DFT results

crystal & symmetry & functional & volume of the conventional unit cell (8 atoms) [Å³] & volume per atom [Å³] \\
\hline
Y3InN4 & Pm-3m & r2SCAN & 114.0 & 14.25 \\